{"formula": "Hf5Co4Pt", "sg": "P4/mmm", "xc": "r2SCAN meta-GGA", "5d-projected electron count per Hf site in the occupied bands": 3.1, "Hf 5d-band center vs. E_F (occupied states) [eV]": -2.75, "3d-projected electron count per Co site in the occupied bands": 7.7, "Co 3d-band center vs. E_F (occupied states) [eV]": -2.58, "5d-projected electron count per Pt site in the occupied bands": 8.9, "Pt 5d-band center vs. E_F (occupied states) [eV]": -4.39}
{"formula": "Heusler UAu2In", "xc": "r2SCAN meta-GGA", "5s-projected electron count per In site in the occupied bands": 1.2, "In 5s-band center vs. E_F (occupied states) [eV]": -5.67, "5p-projected electron count per In site in the occupied bands": 2.2, "In 5p-band center vs. E_F (occupied states) [eV]": -2.84}
{"formula": "Mg4Ga5Sn", "sg": "P4/mmm", "xc": "r2SCAN meta-GGA", "5p-projected electron count per Sn site in the occupied bands": 2.2, "Sn 5p-band center vs. E_F (occupied states) [eV]": -4.14}
{"formula": "NdSmO2Cl2", "sg": "No. 99", "xc": "r2SCAN meta-GGA", "5d-projected electron count per Nd site in the occupied bands": 1.3, "occupied Nd 5d band center relative to the valence band maximum [eV]": -2.04, "5d-projected electron count per Sm site in the occupied bands": 1.2, "occupied Sm 5d band center relative to the valence band maximum [eV]": -2.02, "2p-projected electron count per O site in the occupied bands": 4.8, "occupied O 2p band center relative to the valence band maximum [eV]": -1.20}